Q: What does HSE06 with spin-orbit coupling give for monoclinic CsBiC₂O₆ [C2/c, #15]?
A: The spin splitting at the conduction edge in HSE06 is 0.000 meV, the band gap with spin-orbit coupling in HSE06 is 4.68 eV, the spin splitting at the valence edge in HSE06 is 0.000 meV, the linear coefficient of the valence edge's spin splitting in HSE06 is 0.00 eV Å, the linear coefficient of the conduction edge's spin splitting in HSE06 is 0.00 eV Å and the excess of the least direct gap over the band gap with spin-orbit coupling in HSE06 is 0.01 eV.